optB86b-vdW gives ScCl₃ (space group R3̄, No. 148) a cell volume (hexagonal axes, Z = 6) of 611.5 Å³.
BEEF-vdW predicts that TiCo₂Sn (space group I4/mmm, No. 139) has a cell volume (Z = 2) of 113.6 Å³.
optPBE-vdW predicts that NaLi₂N₉ (space group C2/m, No. 12) has a cell volume (24 atoms) of 292.1 Å³.
r2SCAN gives Mg₃Al (space group I4/mmm, No. 139) a cell volume (Z = 2) of 165.6 Å³ and a volume per atom of 20.70 Å³.
PBE predicts that Sc₂Hf₅ZrN₂ (space group Amm2, No. 38) has a cell volume of 374.9 Å³ and a number of formula units Z of 2.
SevenNet-0 (machine-learned potential) gives Ga₄As₃P (space group P4̄3m, No. 215) a cell volume of 183.4 Å³ and a number of formula units Z of 1.
LDA predicts that ordered InP₀.₅As₀.₅ (space group P3m1, No. 156) has a cell volume (12 atoms) of 312.4 Å³.
r2SCAN predicts that bismutocolumbite (BiNbO₄) has a cell volume (Z = 4) of 336.0 Å³.
r2SCAN predicts that SiRu₂O₆ (space group P3̄1m, No. 162) has a cell volume of 82.25 Å³ and a number of atoms in the cell of 9.
r2SCAN gives Ir4Sb4TeS3 (space group R3) a cell volume (hexagonal axes) of 709.1 Å³ and a number of formula units Z of 3.
PBEsol predicts that HgMg₃S₂Se₂ (space group P3m1, No. 156) has a cell volume of 200.2 Å³ and a number of formula units Z of 1.
HSE06 predicts that InGa₂Sn (space group Fm3̄m, No. 225) has a cell volume (Z = 4) of 366.6 Å³.
r2SCAN+rVV10 predicts that CaAgAs (space group P6̄2m, No. 189) has a cell volume (9 atoms) of 189.5 Å³.
PBE predicts that Si₂CGe (space group R3m, No. 160) has a cell volume (hexagonal axes) of 184.3 Å³ and a number of formula units Z of 3.
SCAN gives Sc₃Sn (space group Pm3̄m, No. 221) a cell volume of 90.96 Å³ and a number of atoms in the cell of 4.
PBEsol gives Mg₃Co₂Cu (space group Cmmm, No. 65) a cell volume of 165.1 Å³ and a number of atoms in the cell of 12.
SevenNet-l3i5 (machine-learned potential) gives LuSeO₃F (space group P2₁/m, No. 11) a cell volume (Z = 2) of 193.9 Å³.
MACE-MPA-0 (machine-learned potential) predicts that Cr₂RhN (space group R3m, No. 160) has a cell volume (hexagonal axes) of 126.2 Å³ and a number of formula units Z of 3.
r2SCAN gives CuAlOTe (space group P4/nmm) a cell volume (Z = 2) of 126.4 Å³ and a volume per atom of 15.80 Å³.
rVV10 predicts that SnIn₂Se₂Te₂ (space group R3m, No. 160) has a cell volume (hexagonal axes, 21 atoms) of 625.8 Å³ and a volume per atom of 29.80 Å³.
r2SCAN gives GdNiGe₃ (space group Cmmm, No. 65) a cell volume of 361.4 Å³ and a number of atoms in the cell of 20.
MS-B86bl predicts that CsRbSe (space group P4/nmm, No. 129) has a cell volume of 280.8 Å³ and a number of formula units Z of 2.
r2SCAN+rVV10 predicts that Re₂O₃NF₂ (space group Pmmm, No. 47) has a cell volume of 111.9 Å³ and a number of atoms in the cell of 8.
PBE gives InSb-I a cell volume (8 atoms) of 288.6 Å³.
r2SCAN+rVV10 gives TlPuSe2 (space group P63/mmc) a cell volume (8 atoms) of 239.3 Å³.
RPBE predicts that KMgP (space group P4/nmm, No. 129) has a cell volume (Z = 2) of 159.1 Å³.
r2SCAN gives TiZnSn₆ (space group P3, No. 143) a cell volume of 2380 Å³ and a number of formula units Z of 10.
LDA predicts that Ni₂Se (space group Cmcm, No. 63) has a cell volume of 171.9 Å³, a number of atoms in the cell of 12 and a volume per atom of 14.32 Å³.
r2SCAN+SOC gives Mg₂CuSn (space group P4/mmm, No. 123) a cell volume (Z = 1) of 77.04 Å³.
r2SCAN+rVV10 predicts that rock-salt CdSe has a cell volume (8 atoms) of 180.9 Å³ and a volume per atom of 22.61 Å³.
HSE06 predicts that PtNi₃Ge₂ (space group P4mm, No. 99) has a cell volume (Z = 1) of 76.96 Å³.
r2SCAN predicts that Zr11VO24 (space group P1) has a cell volume (36 atoms) of 421.6 Å³ and a volume per atom of 11.71 Å³.